Computed values

When RuPt in Pm3̄m is calculated with PET-OMAD-S (machine-learned potential), the volume of the unit cell is 29.06 Å³ and the number of atoms in the cell is 2.